Calculated properties

amorphous HfO2 with a Ba3Be overlayer
functional: r2SCAN
remark: a learned potential made the glass
Φm,vac (separated metal slab): 2.33 eV

amorphous HfO2 with a crystalline HfTiC2 overlayer, interfacial oxygen 4.5 nm⁻²
functional: r2SCAN
remark: a learned potential made the glass
Φm,vac (separated metal slab): 4.811 eV

amorphous Al2O3 with an AgPb overlayer
functional: r2SCAN
remark: a learned potential made the glass
Φm,vac (separated metal slab): 3.875 eV
W_sep (unrelaxed): 0.252 J/m²

amorphous HfO2 with a crystalline Cr3Zr overlayer, interfacial oxygen 7 nm⁻²
functional: r2SCAN
remark: a learned potential made the glass
Φm,vac (separated metal slab): 3.755 eV
W_sep (unrelaxed): 3.084 J/m²

amorphous HfSiO4 with a Mg overlayer
functional: r2SCAN
remark: a learned potential made the glass
Φm,vac (separated metal slab): 3.519 eV

crystalline Zr3Tl on amorphous ZrO2
functional: r2SCAN
remark: a learned potential made the glass
Φm,vac (separated metal slab): 3.555 eV
W_sep (unrelaxed): 4.181 J/m²

amorphous Al2O3 with a crystalline Pd3Ru overlayer, interfacial oxygen 4.5 nm⁻²
functional: r2SCAN
remark: a learned potential made the glass
Φm,vac (separated metal slab): 6.066 eV
W_sep (unrelaxed): 1.832 J/m²

crystalline NbZr on amorphous ZrO2 with 7 O/nm² between them
functional: r2SCAN
remark: a learned potential made the glass
Φm,vac (separated metal slab): 4.182 eV
W_sep (unrelaxed): 3.771 J/m²

amorphous HfO2 with a largely disordered HfRu overlayer, interfacial oxygen 7 nm⁻²
functional: r2SCAN
remark: a learned potential made the glass
Φm,vac (separated metal slab): 4.497 eV

largely disordered Au3Zr on amorphous Al2O3
functional: r2SCAN
remark: a learned potential made the glass
Φm,vac (separated metal slab): 3.858 eV
W_sep (unrelaxed): 2.512 J/m²